Simulation summary

## Na3AlO3 (space group P2_1/c)
r²SCAN results
VB1–VB2 splitting: 0.00 eV

## NdSb2 (space group Cmce)
r2SCAN+rVV10 results
elastic stiffness constant C11: 146 GPa
elastic stiffness constant C12: 24.6 GPa
elastic stiffness constant C13: 33.4 GPa
elastic stiffness constant C22: 155 GPa
elastic stiffness constant C23: 36.4 GPa
elastic stiffness constant C33: 89.8 GPa

## W2MoSe2S4 (space group P3m1)
r2SCAN+rVV10 results
effective mass of electrons in the (001) plane: 0.44 m_e

## Rb4Sc3PaSe8 (space group R-3m)
r2SCAN+rVV10 results
Rb 4p electron count per atom (filled states): 6.0
mean energy of the filled rubidium 4p states measured from the Fermi level: -12.86 eV
Sc 3d electron count per atom (filled states): 1.6
Pa 6d electron count per atom (filled states): 2.5
Pa 5f electron count per atom (filled states): 1.9
mean energy of the filled protactinium 5f states measured from the Fermi level: -1.45 eV

## La2Pt9In (space group Cmmm)
r²SCAN results
ρλ along the worst axis: 23.7 ×10⁻¹⁶ Ω m²

## Sr3As4 (space group Fdd2), Sn substituting for As (Sn_As), site 16b, x/a = 0.09, y/b = 0.5, z/c = 0.0
DD-RSH-CAM results
charge-state transition level (+1/0) referenced to the VBM: 0.16 eV
charge-state transition level (+1/0) under the CBM: 1.04 eV
charge-state transition level (0/−1) referenced to the VBM: 0.68 eV
charge-state transition level (0/−1) under the CBM: 0.52 eV

## CaFePuO6 (space group P-31c)
r2SCAN+U results
electron effective mass m*: 12.00 m_e

## 4H-ZnS, shear strain of +3.6% between the [0001] and [1-100] directions
LDA results
calculated lowest direct band-gap energy E_dir: 1.777 eV
expt.: unstrained ZnS (4H, P63mc): band gap = 3.85 eV

## Te2Se, sheet, two layers, turned 180°, Te over Te
HSE12s results
remark: doubtful
CBM depth below vacuum: 5.28 eV

## SrO2 (space group Cmcm), La substituting for Sr (La_Sr), sublattice concentration 1/12
r²SCAN results
remark: doubtful
substitution energy: -1.96 eV

## TiVSnC (space group P-3m1)
r²SCAN results
interband contribution to ε_2 at 0.5 eV: 57
interband contribution to ε_2 at 0.75 eV: 47
interband contribution to ε_2 at 1 eV: 26
interband contribution to ε_2 at 1.25 eV: 27
interband contribution to ε_2 at 1.5 eV: 24
interband contribution to ε_2 at 2 eV: 15

## amorphous As37Te63
r2SCAN+rVV10 results
remark: a learned potential made the glass; its conductivities tend to be high
Cahill–Pohl κ_min at 300 K: 0.24 W/(m·K)
high-temperature limit of the Cahill-Pohl minimum thermal conductivity: 0.24 W/(m·K)
longitudinal wave velocity: 2.16 km/s
shear sound velocity: 1.18 km/s